Task: estimate the PET-OMAD-S (machine-learned potential) result for tetragonal Ca1 O6 Sr1 Ti2 (I4̄2m).
Answer: volume of the conventional unit cell 227.8 Å³ and number of atoms in the cell 20

Task: estimate the optB88-vdW result for rhombohedral In (R3̄m).
Answer: cell volume V (hexagonal axes) 85.50 Å³ and number of atoms in the cell 3

Q: What does r2SCAN+rVV10 give for tetragonal Cd1 Cu2 Hf1 O4 (P4mm)?
A: The conventional cell volume is 95.13 Å³ and the number of formula units Z is 1.

Task: estimate the SevenNet-l3i5 (machine-learned potential) result for hexagonal C9 Mg9 Se1 Te2 (P6̄2m).
Answer: volume of the unit cell (Z = 1) 328.9 Å³

Q: What does r2SCAN+rVV10 give for RbSc13Ti6S32 (P2/m)?
A: The volume of the unit cell is 1161 Å³, the number of formula units Z is 1 and the volume per atom is 22.32 Å³.

Task: estimate the PET-MAD-S 1.6 (machine-learned potential) result for rhombohedral Cu1 Ga1 Te2 (R3m).
Answer: unit cell volume (hexagonal axes) 331.2 Å³, number of formula units Z 3 and volume per atom 27.60 Å³

Task: estimate the BLYP result for MnAu2 (I4/mmm).
Answer: unit cell volume (Z = 2) 109.4 Å³

Task: estimate the PBE result for trigonal C2 Si1 Ti1 (P3m1).
Answer: unit cell volume (8 atoms) 94.52 Å³ and volume per atom 11.81 Å³